First-principles data

DFT-r2SCAN run on Mg3Rh2Pt (space group P-3m1, #164) finished: average atomic basin volume of magnesium from Bader analysis = 5.1 Å^3, average atomic basin volume of rhodium from Bader analysis = 23.7 Å^3, average atomic basin volume of platinum from Bader analysis = 26.9 Å^3